Simulation summary

## orthorhombic BaCuScTe2Se (Cmcm, no. 63), F replacing Se
hybrid DFT (HSE06) results
remark: further charges may be stable
(+1/0) CTL above the VBM: 1.00 eV
(+1/0) CTL below the CBM: 0.02 eV